DFT results

We ran PBEsol+DMFT on Ca2Co2CSi (space group C2/m) and found that its electronic heat capacity coefficient γ is 4.116 mJ/(mol K²). We ran r2SCAN meta-GGA on Ba3In9Bi2 (space group Immm) and found that its energy above hull is 71 meV/atom, its cohesive energy is 2.79 eV/atom, its states at Fermi level is 0.44 per eV per atom, its unenhanced Sommerfeld coefficient is 14.4 mJ/(mol K²), its density is 7.00 g/cm³ and its formation energy with spin-orbit coupling is -0.484 eV/atom. When the (001) surface of Ni5GeAs2 (space group Immm) (11.2 Å film) is calculated with PBEsol+DMFT, the electronic heat capacity coefficient γ is 10.016 mJ/(mol K²). We ran r2SCAN+rVV10 on amorphous GeTe4 (remark: a learned potential made the glass) and found that its vibrational entropy at 300 K is 5.88 k_B per atom and its zero-point energy is 18.9 meV/atom. We ran r2SCAN+rVV10 on amorphous C89Si11 at 3.115 g/cm³ (remark: a learned potential made the glass) and found that its vibrational entropy at 300 K is 0.628 k_B per atom and its zero-point energy is 154 meV/atom. We ran PBEsol+DMFT on CuNi2In (space group I-4m2) (lattice fixed to that of PtNi2In) and found that its electronic heat capacity coefficient γ is 9.084 mJ/(mol K²). We ran r2SCAN meta-GGA on Ni12AgSb3 (space group P4/mmm) and found that its energy above hull is 84 meV/atom, its cohesive energy is 4.16 eV/atom, its states at Fermi level is 0.49 per eV per atom, its unenhanced Sommerfeld coefficient is 18.7 mJ/(mol K²), its density is 9.80 g/cm³ and its formation energy with spin-orbit coupling is -0.009 eV/atom. We ran r2SCAN meta-GGA on NaPO3 (space group P-1) and found that its vibrational entropy (50 K) is 6.5 J/(mol K), its vibrational entropy (100 K) is 24.0 J/(mol K), its vibrational entropy (200 K) is 60.5 J/(mol K), its vibrational entropy (298 K) is 90.5 J/(mol K), its vibrational entropy (600 K) is 158.0 J/(mol K) and its vibrational entropy (1000 K) is 216.0 J/(mol K). Experiment gives Na3P3O9 (Pnma) a standard entropy of 68.47 cal/(mol K) (298 K, low-temperature heat capacity). We ran r2SCAN+rVV10 on a-C9H (density 2.588 g/cm³) (remark: a learned potential made the glass) and found that its vibrational entropy at 300 K is 0.545 k_B per atom and its zero-point energy is 184 meV/atom. We ran r2SCAN meta-GGA on Zr3WMn8 (space group P1) and found that its energy above hull is 79 meV/atom, its cohesive energy is 4.29 eV/atom, its states at Fermi level is 0.65 per eV per atom, its unenhanced Sommerfeld coefficient is 18.5 mJ/(mol K²), its density is 7.90 g/cm³ and its formation energy with spin-orbit coupling is -0.048 eV/atom. We ran PBEsol+DMFT on WCr2PtC (space group P4/mmm) ((001)-plane biaxial strain: +0.5%) and found that its electronic heat capacity coefficient γ is 22.435 mJ/(mol K²). When the Co2ZnAl3 (110) surface (space group P4/mmm) (6.1 Å slab) is calculated with PBEsol+DMFT, the electronic heat capacity coefficient γ is 19.248 mJ/(mol K²). We ran r2SCAN meta-GGA on Mg2AgAl (space group Amm2) and found that its energy above hull is 43 meV/atom, its cohesive energy is 2.56 eV/atom, its states at Fermi level is 0.30 per eV per atom, its unenhanced Sommerfeld coefficient is 2.84 mJ/(mol K²) and its density is 4.02 g/cm³. We ran PBEsol+DMFT on a (11-20)-oriented film of TiAgIn (t ≈ 9 Å, outermost Ag atoms replaced with Au) and found that its electronic heat capacity coefficient γ is 9.318 mJ/(mol K²). We ran PBEsol+DMFT on the Pt5NiCu4 (110) surface (space group P4/mmm) (3.8 Å slab) and found that its electronic heat capacity coefficient γ is 46.75 mJ/(mol K²). When Co6SiSb (space group P4/mmm) ([001] axis strained uniaxially by -1.5%) is calculated with PBEsol+DMFT, the electronic heat capacity coefficient γ is 59.256 mJ/(mol K²). When La3Pd2Ga2 (space group Pbcm) is calculated with r2SCAN meta-GGA, the energy above hull is 19 meV/atom, the cohesive energy is 4.48 eV/atom, the states at Fermi level is 0.58 per eV per atom, the unenhanced Sommerfeld coefficient is 9.66 mJ/(mol K²) and the density is 7.56 g/cm³. When Ti4BN3 (space group Pm-3m) is calculated with PBEsol+DMFT, the electronic heat capacity coefficient γ is 8.040 mJ/(mol K²). When SrLa3Ni8 (space group R3m) is calculated with r2SCAN meta-GGA, the energy above hull is 76 meV/atom, the cohesive energy is 4.41 eV/atom, the states at Fermi level is 0.62 per eV per atom, the unenhanced Sommerfeld coefficient is 17.5 mJ/(mol K²) and the density is 8.27 g/cm³. We ran PBEsol+DMFT on V2Co (space group I4/mcm) and found that its electronic heat capacity coefficient γ is 10.758 mJ/(mol K²). When SnSSe (space group I2_12_12_1) is calculated with PET-OMAD-S (machine-learned potential), the lowest optical phonon at the zone centre (negative if imaginary) is 36.31 cm⁻¹, the mean linear thermal expansion coefficient at 300 K is 5.415 10⁻⁶/K, the mean Grüneisen parameter at 300 K is 0.159, the heat capacity at constant pressure at 300 K is 69.96 J/(mol K) and the entropy at 298.15 K is 118.23 J/(mol K). When MnAu4 (space group I4/m) is calculated with r2SCAN meta-GGA, the vibrational entropy (50 K) is 43.0 J/(mol K), the vibrational entropy (100 K) is 104.0 J/(mol K), the vibrational entropy (200 K) is 182.0 J/(mol K), the vibrational entropy (298 K) is 230.0 J/(mol K), the vibrational entropy (600 K) is 316.5 J/(mol K) and the vibrational entropy (1000 K) is 380.0 J/(mol K). When Cu3Ag (space group P21/m) is calculated with r2SCAN meta-GGA, the energy above hull is 85 meV/atom, the cohesive energy is 3.55 eV/atom, the states at Fermi level is 0.30 per eV per atom, the unenhanced Sommerfeld coefficient is 2.88 mJ/(mol K²) and the density is 9.56 g/cm³. When Sr2YGeS5 (space group Cmc2_1) is calculated with r2SCAN meta-GGA, the energy above hull is 64 meV/atom, the cohesive energy is 4.78 eV/atom, the states at Fermi level is 0.04 per eV per atom, the unenhanced Sommerfeld coefficient is 0.81 mJ/(mol K²) and the density is 3.74 g/cm³.